According to r²SCAN, Sc5SnS4 (space group C2/m) has a magnetization M of 0.00 μB/atom. At the PET-OMat-S (machine-learned potential) level, the point defect v_Sn (q = 0) (7-fold site) in SrAu3Sn2 (space group P-1) (24-atom cell, from the pure elements) shows a formation enthalpy of 1.07 eV. According to DFT-LDA, CsScS2 (space group R3m) has a volume of 24.2 Å³/atom. According to GGA-PBEsol, YAgOS (space group R-3m) has a second-order elastic constant C13 of 83.42 GPa, a second-order elastic constant C33 of 147.9 GPa, a second-order elastic constant C44 of 63.88 GPa, a ν (Hill average) of 0.318, a speed of sound (longitudinal, polycrystalline) of 5.294 km s⁻¹ and a polycrystalline shear wave velocity of 2.737 km s⁻¹.